Calculated properties

Be2B (I4/mcm), plane: (0 0 1), along: 1 0 0 by DFT (r2SCAN) => (001)[100] ideal shear strength 20.6 GPa, shear strain γ at the maximum of the stress–strain curve 20 %
O9Ti2V4 (P-3c1) by r2SCAN+U => (001)[100] ideal shear strength 14.3 GPa, shear strain γ at the maximum of the stress–strain curve 16 %